{"compound": "Al3PTe2", "space_group": "I4/mmm, tetragonal", "method": "r2SCAN", "volume of the unit cell [Å³]": 280.8, "number of atoms in the cell": 12}
{"compound": "Zn2SnTeSe3", "space_group": "Cm, monoclinic", "method": "r2SCAN", "volume of the unit cell [Å³]": 382.0, "number of formula units Z": 2, "volume per atom [Å³]": 27.29}
{"compound": "beta-NiO(OH)", "method": "r2SCAN+U", "volume of the unit cell (Z = 4) [Å³]": 133.8}
{"compound": "Ba2TiTaO6", "space_group": "P4/mmm, tetragonal", "method": "r2SCAN", "volume of the unit cell [Å³]": 133.3, "number of atoms in the cell": 10, "volume per atom [Å³]": 13.33}
{"compound": "CsRbP2F8", "space_group": "C2, monoclinic", "method": "r2SCAN", "volume of the unit cell [Å³]": 468.2, "number of formula units Z": 2}
{"compound": "Nb5W3", "space_group": "P4/mmm", "method": "LDA", "volume of the unit cell (8 atoms) [Å³]": 132.4}
{"compound": "ZrTaAu8", "space_group": "Cmmm, orthorhombic", "method": "HSEsol", "volume of the unit cell [Å³]": 347.5, "number of atoms in the cell": 20}
{"compound": "YbCd2Sb2", "space_group": "P-3m1, trigonal", "method": "rVV10", "volume of the unit cell [Å³]": 148.4, "number of atoms in the cell": 5}
{"compound": "Ti3CoIr2Al6", "space_group": "Cmmm, orthorhombic", "method": "r2SCAN", "volume of the unit cell [Å³]": 347.7, "number of atoms in the cell": 24, "volume per atom [Å³]": 14.49}
{"compound": "ordered In0.5Al0.5P0.5As0.5", "space_group": "Pmn2_1, orthorhombic", "method": "RPBE", "volume of the unit cell [Å³]": 202.8, "number of atoms in the cell": 8}
{"compound": "FeIr2Cd3", "space_group": "P4/mmm, tetragonal", "method": "LDA", "remark": "not the ground state", "volume of the unit cell (6 atoms) [Å³]": 93.37, "volume per atom [Å³]": 15.56}
{"compound": "Sm3SbO7", "space_group": "Cmcm, orthorhombic", "method": "PBEsol", "volume of the unit cell (44 atoms) [Å³]": 611.2}
{"compound": "NbV2W9", "space_group": "Immm, orthorhombic", "method": "PET-MAD-S 1.6 (machine-learned potential)", "volume of the unit cell (24 atoms) [Å³]": 377.1, "volume per atom [Å³]": 15.71}
{"compound": "MoWVReS8", "space_group": "Cm", "method": "rVV10", "volume of the unit cell (Z = 2) [Å³]": 436.8}
{"compound": "GaB", "space_group": "R3m, rhombohedral", "method": "LDA", "volume of the unit cell (hexagonal axes) [Å³]": 139.2, "number of formula units Z": 6, "volume per atom [Å³]": 11.60}
{"compound": "CoPd12B6", "space_group": "R-3, rhombohedral", "method": "r2SCAN", "volume of the unit cell (hexagonal axes, Z = 3) [Å³]": 731.3, "volume per atom [Å³]": 12.83}
{"compound": "SrZrO2Te", "space_group": "P4mm, tetragonal", "method": "PBEsol", "volume of the unit cell [Å³]": 105.0, "number of atoms in the cell": 5}
{"compound": "Hf2W3CN4", "space_group": "P3m1, trigonal", "method": "r2SCAN+rVV10", "volume of the unit cell [Å³]": 107.3, "number of atoms in the cell": 10}
{"compound": "Y2Zr3Pt3", "space_group": "Cmcm, orthorhombic", "method": "r2SCAN", "volume of the unit cell [Å³]": 680.6, "number of formula units Z": 4}
{"compound": "In2PAs", "space_group": "Pm, monoclinic", "method": "GFN1-xTB (tight binding)", "volume of the unit cell [Å³]": 109.0, "number of formula units Z": 1}
{"compound": "BaRhCu2", "space_group": "R-3m, rhombohedral", "method": "r2SCAN", "volume of the unit cell (hexagonal axes) [Å³]": 259.0, "number of formula units Z": 3}
{"compound": "MgIr2P2", "space_group": "P3_121, trigonal", "method": "r2SCAN", "volume of the unit cell (Z = 3) [Å³]": 254.2, "volume per atom [Å³]": 16.95}
{"compound": "CoRhGa2", "space_group": "Fm-3m", "method": "r2SCAN", "volume of the unit cell (16 atoms) [Å³]": 204.8}
{"compound": "HfO2", "space_group": "P42/nmc", "method": "PET-OMAD-S (machine-learned potential)", "volume of the unit cell [Å³]": 65.18, "number of atoms in the cell": 6}
{"compound": "CsAgCdSe2", "space_group": "I-4m2, tetragonal", "method": "MACE-MPA-0+D3(BJ) (machine-learned potential)", "volume of the unit cell [Å³]": 285.2, "number of atoms in the cell": 10}
{"compound": "Na8Ga26N25", "space_group": "P3m1, trigonal", "method": "r2SCAN", "volume of the unit cell (Z = 1) [Å³]": 815.4}
{"compound": "Ba6Au3P", "space_group": "P21/c", "method": "r2SCAN", "volume of the unit cell (20 atoms) [Å³]": 831.6}
{"compound": "LaNi2PN", "space_group": "Cmcm", "method": "PBEsol", "volume of the unit cell (20 atoms) [Å³]": 267.2}
{"compound": "W6IrAl", "space_group": "Pm-3, cubic", "method": "r2SCAN+SOC", "volume of the unit cell [Å³]": 123.8, "number of atoms in the cell": 8}
{"compound": "MnZrO2Br2", "space_group": "Pmm2", "method": "rev-vdW-DF2", "volume of the unit cell [Å³]": 123.5, "number of atoms in the cell": 6}
{"compound": "InPO4", "space_group": "C2221", "method": "PBEsol", "volume of the unit cell (Z = 4) [Å³]": 372.7}
{"compound": "Ca3ZnV2O8", "space_group": "R-3m, rhombohedral", "method": "SOGGA", "volume of the unit cell (hexagonal axes, 42 atoms) [Å³]": 520.7, "volume per atom [Å³]": 12.40}